First-principles data

r2SCAN run on LiInN in No. 194 finished: calculated band gap = 1.07 eV
HSE06 run on monoclinic hafnia in No. 14, (Si_Hf–V_Hf) defect complex (remark: the host may rearrange around Si_Hf–v_Hf(0); Si_Hf–v_Hf can rearrange into a lower defect; the host may rearrange around v_Hf(0)) finished: pairing energy (energy cost of separating the pair) for neutral pair from neutral constituents = 1.03 eV
HSE06 run on MnPaCl6 in P-31m finished: calculated band gap = 2.57 eV
r2SCAN run on Ta₂S in No. 57, neutral V_S, lattice site 8e, (x, y, z) = (0.41, 0.73, 0.6), at the S-rich chemical potential finished: unrelaxed defect formation energy = 3.48 eV, Δμ_tot = 0.0 μB